{"compound": "Ta2W9Mo", "space_group": "P-3m1", "system": "-1.6% biaxial strain in the (11-20) plane", "method": "PBEsol+DMFT", "maximum long-time d-shell magnetic moment in the paramagnetic phase [Bohr magnetons]": 0.056, "largest instantaneous d-electron local moment [Bohr magnetons]": 1.709, "quasiparticle mass enhancement": 1.006}
{"compound": "monoclinic MnPO4·H2O", "space_group": "C2/c", "method": "r²SCAN+U", "phonon free energy at 50 K [meV/atom]": 140, "phonon free energy at 100 K [meV/atom]": 139, "phonon free energy at 200 K [meV/atom]": 133, "phonon free energy at 298 K [meV/atom]": 122, "phonon free energy at 600 K [meV/atom]": 62, "phonon free energy at 1000 K [meV/atom]": -65}
{"compound": "triclinic MoW2Se3STe2", "space_group": "P1", "system": "Cm atomic arrangement with 17% mixed pairs", "method": "optB86b-vdW", "calculated band gap E_g [eV]": 0.96}
{"compound": "SrGeF6", "space_group": "R-3", "system": "neutral Cu interstitial, 32-atom cell", "method": "TASK", "net spin magnetisation per cell [Bohr magnetons]": 1, "largest local magnetic moment (spin contribution) [Bohr magnetons]": 0.502}